According to DFT-r2SCAN, the (10$\bar{1}$1) surface of Os$_{2}$B (#194) has a surface energy of 3.3 J/m².
At the DFT-r2SCAN level, CaTi3Bi4 (Fmmm) shows a volume of 24 Å³ per atom.
At the r²SCAN+rVV10 level, LaPdSb (P63/mmc) shows an interband ε2 (3 eV) of 13 and an interband ε2 (5 eV) of 8.3.
At the DFT-r2SCAN level, a random alloy of Hf0.938V0.062O2 (P21/c) shows a formation energy of -3.7 eV per atom.
According to DFT-r2SCAN, Y2HfAs3 (I4/mmm) has a states at the Fermi level per eV per atom of its element (Y 4d) of 0.29, a states at the Fermi level per eV per atom of its element (Hf 5d) of 0.61, a states at the Fermi level per eV per atom of its element (As 4s) of 0.004 and a states at the Fermi level per eV per atom of its element (As 4p) of 0.086.
According to DFT-r2SCAN, La6PtGa2 (P-62m) has a volume of 30 Å³ per atom.
According to r²SCAN+rVV10 with HSE06 band edges, a hexagonal SrPd$_{5}$(10$\bar{1}$0)/tetragonal Cu$_{2}$ZnSiTe$_{4}$(001) Schottky contact (remark: this method failed a lab check: a barrier's change between two metals on one substrate) has an electron barrier of 0.632 eV and a hole barrier of 0.246 eV.
According to DFT-HSE06, Ti$_{3}$Rh$_{2}$CoAl$_{3}$ (#189) has a formation energy of -0.8 eV per atom.
According to r²SCAN+DMFT at 600 K with U = 6.5 eV and a fixed double counting, paramagnetic, Fe$_{3}$Zn$_{2}$ (#166) (u: 6.5, double counting: fixed, bands: r2scan, kelvin: 600) has a paramagnet's gap by DMFT of 0.0 eV, a paramagnet's largest lasting local moment along one axis by DMFT of 1.40 μB and a largest instantaneous local moment along one axis by DMFT of 2.16 μB.
According to DFT-r2SCAN, Na$_{2}$HgPb (#63) has an elastic constant (C11) of 38.9 GPa, an elastic constant (C12) of 7.8 GPa, an elastic constant (C13) of 6.2 GPa, an elastic constant (C22) of 34.6 GPa, an elastic constant (C23) of 15.1 GPa and an elastic constant (C33) of 35.1 GPa.
At the DFT-r2SCAN level, Y$_{2}$Pd$_{3}$AuGa$_{4}$ (#115) shows an absorption of a small sphere in water (400 to 700 nm) of 30 μm²/μm³ and an absorption of a small sphere in water (700 to 1350 nm) of 4.6 μm²/μm³.
According to DFT-r2SCAN, Zn$_{2}$SiO$_{5}$ (#44) has a highest phonon frequency of 1107 cm-1, a highest longitudinal phonon frequency at gamma of 1107 cm-1, a mean phonon frequency of 424 cm-1, a Debye temperature of the mean phonon frequency of 813 K, a widest phonon gap of 159 cm-1 and a zero point energy of 78.8 meV/atom.